Q: What does r2SCAN+rVV10 give for TiN (100)/AgInTe<sub>2</sub> (001)?
A: The shortest interatomic distance across the interface is 2.87 Å and the interface dipole Δ is -2.95 eV.

Q: What does r2SCAN+rVV10 give for ZrH<sub>2</sub> (112)/cubic CdS (110)?
A: The shortest interatomic distance across the interface is 2.39 Å and the interface dipole Δ is -1.47 eV.

Q: What does r2SCAN+rVV10 give for NbAs (001)/RuB<sub>2</sub> (100), fit 4?
A: The shortest interatomic distance across the interface is 2.27 Å.

Q: What does r2SCAN+rVV10 give for RuAl (111)/hexagonal MoS<sub>2</sub> (0001)?
A: The shortest interatomic distance across the interface is 2.23 Å and the interface dipole Δ is -0.54 eV.

Q: What does r2SCAN+rVV10 give for Pt (100)/Sr<sub>3</sub>Ti<sub>2</sub>O<sub>7</sub> (001)?
A: The shortest interatomic distance across the interface is 2.15 Å and the interface dipole Δ is 3.92 eV.

Q: What does r2SCAN+rVV10 give for Ca (111)/BAs (111)B?
A: The shortest interatomic distance across the interface is 2.99 Å.

Task: estimate the r2SCAN+rVV10 result for Cmcm Pd3S(001) on P213 CoSi(110).
Answer: shortest interatomic distance across the interface 2.29 Å

Q: What does r2SCAN+rVV10 give for Ag (111)/NaO (10-10)?
A: The shortest interatomic distance across the interface is 2.42 Å and the interface dipole Δ is 1.94 eV.

Q: What does r2SCAN+rVV10 give for Ni<sub>2</sub>Si (101)/ilmenite-type CaSnO<sub>3</sub> (10-14)?
A: The shortest interatomic distance across the interface is 1.63 Å and the interface dipole Δ is 1.04 eV.

Q: What does r2SCAN+rVV10 give for P3221 SiO2(01-11) on P42/mcm AgTaF6(102)?
A: The shortest interatomic distance across the interface is 1.58 Å.

Q: What does r2SCAN+rVV10 give for Co<sub>2</sub>MnSi (111)/YOF (0001)?
A: The shortest interatomic distance across the interface is 2.03 Å and the interface dipole Δ is 1.22 eV.

Q: What does r2SCAN+rVV10 give for Rh (100)/BaHfN<sub>2</sub> (001)?
A: The shortest interatomic distance across the interface is 1.96 Å and the interface dipole Δ is 3.58 eV.

Task: estimate the r2SCAN+rVV10 result for Ti<sub>2</sub>AlC (0001)/NaMgAs (001).
Answer: shortest interatomic distance across the interface 2.65 Å and interface dipole Δ 3.53 eV

Q: What does r2SCAN+rVV10 give for P42/nmc Nb4O5(100) on I-43d Th3Sb4(110)?
A: The shortest interatomic distance across the interface is 2.20 Å and the interface dipole Δ is 0.04 eV.

Q: What does r2SCAN+rVV10 give for I-42d SiO2(100) on Pnma SrV2O6(001)?
A: The shortest interatomic distance across the interface is 1.65 Å.

Q: What does r2SCAN+rVV10 give for SrH<sub>2</sub> (001)/InGaSb<sub>2</sub> (001) [zincblende (100)]?
A: The shortest interatomic distance across the interface is 1.69 Å.

Task: estimate the r2SCAN+rVV10 result for LaSe (100)/Bi<sub>2</sub>MgO<sub>6</sub> (100).
Answer: shortest interatomic distance across the interface 2.01 Å and interface dipole Δ -3.43 eV

Task: estimate the r2SCAN+rVV10 result for tetragonal GeO<sub>2</sub> (101)/ZnSiO<sub>3</sub> (100).
Answer: shortest interatomic distance across the interface 2.00 Å

Task: estimate the r2SCAN+rVV10 result for TaNi<sub>3</sub> (010)/AlSb (110).
Answer: shortest interatomic distance across the interface 2.35 Å and interface dipole Δ 0.263 eV

Task: estimate the r2SCAN+rVV10 result for TiAl (001)/rhombohedral LaAlO<sub>3</sub> (01-12), fit 3.
Answer: shortest interatomic distance across the interface 2.06 Å

Task: estimate the r2SCAN+rVV10 result for V<sub>8</sub>N (100)/Gd<sub>2</sub>O<sub>3</sub> (110).
Answer: shortest interatomic distance across the interface 2.02 Å and interface dipole Δ 3.11 eV

Task: estimate the r2SCAN+rVV10 result for MgAl<sub>2</sub>O<sub>4</sub> (100)/orthorhombic CaSnO<sub>3</sub> (010), fit 2.
Answer: shortest interatomic distance across the interface 1.82 Å

Q: What does r2SCAN+rVV10 give for P63/mmc Nd(0001) on Pbcn AlTaO4(010)?
A: The shortest interatomic distance across the interface is 2.43 Å and the interface dipole Δ is 0.28 eV.

Q: What does r2SCAN+rVV10 give for MgPd (110)/Gd<sub>2</sub>Sn<sub>2</sub>O<sub>7</sub> (110)?
A: The shortest interatomic distance across the interface is 1.97 Å and the interface dipole Δ is 0.807 eV.